Simulation summary

r2SCAN+rVV10 run on melt-quenched amorphous gallium silicon oxide (Ga0.85Si0.15O1.575) (remark: a learned potential made the glass) finished: minimum thermal conductivity at 300 K (Cahill-Pohl model) = 1.1 W/m·K, high-temperature minimum thermal conductivity (Cahill model) = 1.2 W/m·K, vL = 5.57 km/s, shear-wave velocity VS = 2.93 km/s
r²SCAN run on CaCu5-type YFe5 finished: slope of ln(magnetic moment) vs. ln(volume) = 0.68, bulk modulus = 118 GPa